compound; space group; functional; E_coh with spin-orbit coupling [eV per atom]
K2LiPt2O6; C2/m; DFT (r2SCAN); 4.01
La₂WO₆; Pbca, no. 61; DFT (r2SCAN); 6.85
Li2CaOsO6; P21/c; DFT (r2SCAN); 4.85
Mg₃PtH₆; Cmc2₁, no. 36; DFT (r2SCAN); 2.68